Crystal & Space group & Method & Result \\
\hline
Ta₇Co₆ & #166 & MACE-MPA-0 (machine-learned potential) & volume of the unit cell (hexagonal axes, 39 atoms) 562.0 Å³ \\
La₃CuO₂S₃ & #62 & vdW-DF-cx & volume of the unit cell (Z = 4) 673.2 Å³ \\
CoNb₃S₆ & #182 & r2SCAN meta-GGA & volume of the unit cell 349.2 Å³; number of atoms in the cell 20 \\
Ru2Ni2Ge3Si & Pm & DFT-LDA & volume of the unit cell 107.2 Å³; number of formula units Z 1; volume per atom 13.40 Å³ \\